Simulation summary

At the VASP (PBEsol with hybrid band edges) level, 10^19 cm⁻³ Be-doped GaP from growth at 900 °C and anion share 0.5 shows a log10 p (cm^-3) of 18.96, an EA − EV of 0.0392 eV, a log₁₀ of the concentration of compensating charges in cm⁻³ of 17.6 and a dopant supersaturation of -0.161 eV.